Calculated properties

* wurtzite AlN (space group P63mc), Be on Al's site next to interstitial H: DFT-HSE06 (remark: shallow levels aren't counted) highest stable charge state 0 e, lowest stable q -2 e
* monoclinic zirconium dioxide (space group P2$_{1}$/c, #14), Ca–Hf defect pair (Ca$_{\mathrm{Zr}}$–Hf$_{\mathrm{Zr}}$): DFT-HSE06 (remark: the host may rearrange around Ca_Zr–Hf_Zr(0); shallow levels aren't counted) highest stable charge state 0 e
* diamond cubic silicon, As–C defect pair (As$_{\mathrm{Si}}$–C$_{\mathrm{i}}$): DFT-HSE06 (remark: shallow levels aren't counted) highest stable charge state 1 e, lowest stable q -1 e
* monoclinic HfO2 (space group P21/c), F on O's site next to Lu on Hf's site: DFT-HSE06 (remark: shallow levels aren't counted) highest stable charge state 1 e, lowest stable q -1 e